Cs2K2GaI5 (C2); DFT (PBEsol); mean K–neighbor distance (6 nearest neighbors) 3.585 angstrom; mean Cs–neighbor distance (6 nearest neighbors) 3.718 angstrom